Simulation summary

At the DFT-PBEsol level, Ir5CoSi2Ge in Pm shows a cell volume V of 122.2 Å³ and a number of atoms in the cell of 9.
At the TPSS level, Sn2GeSi5 in P-42m shows a cell volume of 193.6 Å³, a number of formula units Z of 1 and a volume per atom of 24.21 Å³.
At the DFT-PBE level, C3Si in P63mc shows a cell volume of 65.56 Å³ and a number of atoms in the cell of 8.
According to DFT-PBEsol, Fe5B2Ga in #140 has a cell volume of 317.7 Å³ and a number of formula units Z of 4.
At the PET-OMAD-S (machine-learned potential) level, Mo3Ru in #71 shows a unit-cell volume of 119.3 Å³ and a number of atoms in the cell of 8.
At the DFT (LDA) level, InPbS in #166 shows a volume of the conventional unit cell (hexagonal axes) of 488.1 Å³ and a number of formula units Z of 6.
According to WC, Zr5Zn in P4/mmm has a conventional cell volume (Z = 1) of 125.4 Å³.
According to MACE-MPA-0 (machine-learned potential), SnSi11 in #8 has a unit-cell volume (24 atoms) of 554.5 Å³ and a volume per atom of 23.10 Å³.